Calculated properties

CrKS2 in R3m, rhombohedral, neutral K interstitial, supercell of 28 atoms / DFT-r2SCAN / largest host-atom relaxation distance 0.551 angstrom
Cd5PbS2Se4 in Cm, monoclinic, neutral Pb interstitial, supercell of 36 atoms / DFT-HSE06 / largest host-atom relaxation distance 2.224 angstrom
AlGa2B3As6 in Cm, monoclinic, neutral B interstitial, supercell of 48 atoms / DFT-r2SCAN / largest host-atom relaxation distance 0.930 angstrom